{"formula": "orthorhombic ErSi (erbium silicide)", "sg": "Cmcm", "xc": "vdW-DF3-opt2", "ΔH_f [eV per atom]": -0.9}
{"formula": "hexagonal CaRh₃B₂ (calcium rhodium boride)", "sg": "P6/mmm", "xc": "DFT (r2SCAN)", "ΔH_f [eV per atom]": -0.7}
{"formula": "rhombohedral BiCaSrSbO₆", "sg": "R3", "xc": "SevenNet-0 (machine-learned potential)", "ΔH_f [eV per atom]": -2.1}
{"formula": "shirokshinite (Mg₂NaKSi₄O₁₀F₂)", "xc": "DFT (r2SCAN)", "ΔH_f [eV per atom]": -3.1}
{"formula": "orthorhombic Ta-Mo-W-Rh compound Ta₆MoW₄Rh", "sg": "Imm2", "xc": "DFT-PBEsol", "ΔH_f [eV per atom]": -0.2}
{"formula": "monoclinic Pt-Ni-Cu-Al compound PtNiCu₃Al₅", "sg": "Cm", "xc": "PET-OMat-S (machine-learned potential)", "ΔH_f [eV per atom]": -0.5}
{"formula": "orthorhombic Sr₂ICl₃", "sg": "Amm2", "xc": "r²SCAN+rVV10", "ΔH_f [eV per atom]": -2.6}
{"formula": "monoclinic SrBaSb₂As₂", "sg": "Pm", "xc": "DFT-PBEsol", "ΔH_f [eV per atom]": -0.8}
{"formula": "rhombohedral C₁₅H₂₄Cl₂FeN₂₄O₈", "sg": "R3", "xc": "r²SCAN+rVV10", "ΔH_f [eV per atom]": 0.0}
{"formula": "tetragonal SrCu₂O₂ (strontium copper oxide)", "sg": "I4₁/amd", "xc": "DFT (r2SCAN)", "ΔH_f [eV per atom]": -1.5}
{"formula": "tetragonal Zr₄SrC₄O", "sg": "P4/nmm", "xc": "DFT (r2SCAN)", "ΔH_f [eV per atom]": -1.3}
{"formula": "orthorhombic SnAl₂O₄F₂", "sg": "Pnma", "xc": "DFT (r2SCAN)", "ΔH_f [eV per atom]": -2.9}
{"formula": "AgPdGa", "sg": "P-6m2", "xc": "WC", "ΔH_f [eV per atom]": -0.3}
{"formula": "triclinic GeTaWS₇", "sg": "P1̄", "xc": "r²SCAN+rVV10", "ΔH_f [eV per atom]": -0.7}
{"formula": "tetragonal MgCoPd₂B (magnesium cobalt palladium boride)", "sg": "P4/mmm", "xc": "DFT-PBEsol", "ΔH_f [eV per atom]": -0.3}
{"formula": "tetragonal V-Ga compound V₅Ga₃", "sg": "I4̄m2", "xc": "r²SCAN+SOC", "remark": "doubtful: it includes the strain energy of another functional's geometry", "ΔH_f [eV per atom]": -0.2}